Compound, Space group, Method, Result
Ba₃PtSr₂, Immm, r²SCAN, average QTAIM atomic volume of Ba 43.7 Å3; average QTAIM atomic volume of Sr 72.1 Å3; average QTAIM atomic volume of Pt 44.4 Å3
Mn₅Si₂V, R-3m, r²SCAN, average QTAIM atomic volume of V 9.1 Å3; average QTAIM atomic volume of Mn 10.9 Å3; average QTAIM atomic volume of Si 12.9 Å3
CaTiTaIr2, I-4m2, r²SCAN, average QTAIM atomic volume of Ca 13.7 Å3; average QTAIM atomic volume of Ti 10.8 Å3; average QTAIM atomic volume of Ta 16.4 Å3; average QTAIM atomic volume of Ir 29.5 Å3
Sc₂Si₄W₃, P2₁/c, r²SCAN, average QTAIM atomic volume of Sc 10.6 Å3; average QTAIM atomic volume of W 17.2 Å3; average QTAIM atomic volume of Si 16.7 Å3
C₁₄H₁₄Cl₂N₂O₄Zn, C2/c, r2SCAN+rVV10, average QTAIM atomic volume of N 12.7 Å3; average QTAIM atomic volume of H 4.9 Å3; average QTAIM atomic volume of Zn 11.9 Å3; average QTAIM atomic volume of C 10.0 Å3; average QTAIM atomic volume of O 18.1 Å3; average QTAIM atomic volume of Cl 31.2 Å3
Al₂O₅V, Cmcm, r2SCAN+U, average QTAIM atomic volume of Al 3.2 Å3; average QTAIM atomic volume of V 7.1 Å3; average QTAIM atomic volume of O 13.3 Å3
La₄NPSe₂, P2/m, r2SCAN+rVV10, average QTAIM atomic volume of La 22.4 Å3; average QTAIM atomic volume of P 29.8 Å3; average QTAIM atomic volume of N 19.4 Å3; average QTAIM atomic volume of Se 32.4 Å3
Al₇Fe₅Sc, Imm2, r²SCAN, average QTAIM atomic volume of Sc 11.4 Å3; average QTAIM atomic volume of Fe 18.9 Å3; average QTAIM atomic volume of Al 11.0 Å3
FO₃V₂, Imma, r2SCAN+U, average QTAIM atomic volume of V 7.5 Å3; average QTAIM atomic volume of O 12.1 Å3; average QTAIM atomic volume of F 11.7 Å3
Au₅In, Cmmm, r²SCAN, average QTAIM atomic volume of Au 18.7 Å3; average QTAIM atomic volume of In 15.1 Å3
LaIrZn2, R3m, r²SCAN, average QTAIM atomic volume of La 23.5 Å3; average QTAIM atomic volume of Ir 26.1 Å3; average QTAIM atomic volume of Zn 16.8 Å3
AcGeS₄Tl, P2₁/m, r2SCAN+rVV10, average QTAIM atomic volume of Tl 30.4 Å3; average QTAIM atomic volume of Ac 24.3 Å3; average QTAIM atomic volume of Ge 12.2 Å3; average QTAIM atomic volume of S 30.1 Å3